{"compound": "KMo3Se3", "space_group": "P63/m", "method": "HSE06+SOC", "conductivity-to-relaxation-time ratio (undoped, a direction, 300 K) [×10¹⁸ per Ω m s]": 0.054, "conductivity-to-relaxation-time ratio (undoped, a direction, 600 K) [×10¹⁸ per Ω m s]": 0.050, "conductivity-to-relaxation-time ratio (undoped, a direction, 900 K) [×10¹⁸ per Ω m s]": 0.057, "undoped electrical conductivity over relaxation time along the c axis at 300 K [×10¹⁸ per Ω m s]": 190, "undoped electrical conductivity over relaxation time along the c axis at 600 K [×10¹⁸ per Ω m s]": 230, "undoped electrical conductivity over relaxation time along the c axis at 900 K [×10¹⁸ per Ω m s]": 230}
{"compound": "Ba3GeO", "space_group": "Pnma", "method": "r2SCAN+SOC", "remark": "The undoped crystal's own electrons and holes change the coefficient by 10 μV/K or more up to 10¹⁹ per cm³ at 600 K and up to 10²⁰ at 900 K, and the second set's often at heavier doping and lower temperature too. Those values hang on the gap, and on giving electrons and holes the same relaxation time. r2SCAN usually makes a gap too narrow. HSE06 gives these bands a gap of 0.57 eV", "undoped electrical conductivity over relaxation time along the c axis at 300 K [×10¹⁸ per Ω m s]": 0.00031, "undoped electrical conductivity over relaxation time along the c axis at 600 K [×10¹⁸ per Ω m s]": 0.069, "undoped electrical conductivity over relaxation time along the c axis at 900 K [×10¹⁸ per Ω m s]": 0.58}
{"compound": "NaCl-type TbN", "method": "HSE", "undoped electrical conductivity over relaxation time at 600 K [×10¹⁸ per Ω m s]": 0.0049, "undoped electrical conductivity over relaxation time at 900 K [×10¹⁸ per Ω m s]": 0.12}
{"compound": "InBiS2", "space_group": "C2/c, monoclinic", "method": "r2SCAN+SOC", "remark": "The undoped crystal's own electrons and holes change the coefficient by 10 μV/K or more up to 10²¹ per cm³ at 300 K, up to 10²¹ at 600 K and up to 10²¹ at 900 K, and the second set's often at heavier doping and lower temperature too. Those values, of which some even have their sign reversed, hang on the overlap, and on giving electrons and holes the same relaxation time. r2SCAN can close a real gap. HSE06 gives these bands no gap", "undoped electrical conductivity over relaxation time at 300 K [×10¹⁸ per Ω m s]": 240, "undoped electrical conductivity over relaxation time at 600 K [×10¹⁸ per Ω m s]": 240, "undoped electrical conductivity over relaxation time at 900 K [×10¹⁸ per Ω m s]": 240}